Crystal & Space group & System & Method & Remark & Energy cost of swapping two nearby atoms [eV] \\
\hline
Ni2SbTe2 & P63/mmc & Sb and Te on each other's sites, charge: 0 & r2SCAN+rVV10 & - & 0.76 \\
tetragonal Sc2Mg2Cu2AuZn & P-4m2 & Cu/Zn site exchange, charge: 0 & r2SCAN meta-GGA & - & -0.01 \\
hexagonal CdS (cadmium sulphide) & P63mc & Cd/S site exchange, charge: 0 & r2SCAN+rVV10 & - & 6.29 \\
orthorhombic ZnGeN2 & Pna21 & Ge and Zn on each other's sites, charge: 0 & r2SCAN meta-GGA & - & 1.96 \\
HoFeC2 & Amm2 & Fe and Ho on each other's sites, charge: 0 & r2SCAN meta-GGA & - & 6.00 \\
monoclinic BaIn2As2 & P2/m & Ba/In site exchange, charge: 0 & r2SCAN+rVV10 & ends as another defect, in which an exchanged atom lies far from the site that it was given & 1.19 \\
L12 Fe3Ge & - & Fe/Ge site exchange, charge: 0 & r2SCAN meta-GGA & - & 1.81 \\
cubic Nb4Fe2N & Fd-3m & Fe/Nb site exchange, charge: 0 & r2SCAN meta-GGA & - & 1.03 \\
wurtzite boron phosphide & P63mc & B/P site exchange, charge: 0 & r2SCAN meta-GGA & - & 2.55 \\
cubic ordered Ga0.875Al0.125P & F-43m & Al/Ga site exchange, charge: 0 & r2SCAN meta-GGA & - & 0.00 \\
monoclinic VTe2 (vanadium ditelluride) & C2/m & Te/V site exchange, charge: 0 & r2SCAN+rVV10 & ends as another defect, in which an exchanged atom lies far from the site that it was given & 3.89 \\
hexagonal Fe2BP3O12 & P63/m & B/Fe site exchange, charge: 0 & r2SCAN+U & ends as another defect, in which an exchanged atom lies far from the site that it was given & 4.29 \\
half-Heusler ZrRuSb & - & Sb/Zr site exchange, charge: 0 & r2SCAN meta-GGA & - & 1.00 \\
orthorhombic CoP (cobalt monophosphide) & Pnma & Co/P site exchange, charge: 0 & r2SCAN meta-GGA & - & 3.90 \\
monoclinic MnPS3 (manganese phosphorus trisulfide) & C2/m & P/S site exchange, charge: 0 & r2SCAN+rVV10 & - & 3.67 \\
hexagonal EuZnGe & P63/mmc & Ge/Zn site exchange, charge: 0 & r2SCAN meta-GGA & - & 0.85 \\